Compound; Symmetry; Case; Functional; Mean isomer shift against Ru metal [mm/s]
orthorhombic Zr₂Ru₅Si₃; No. 36; 99Ru Mössbauer spectrum; DFT (r2SCAN); -0.26
triclinic RbRu₂(P₂O₇)₂; No. 2; 99Ru Mössbauer spectrum; DFT (r2SCAN); -0.52
triclinic PdRuF₅; No. 2; 99Ru Mössbauer spectrum; DFT (r2SCAN); -0.62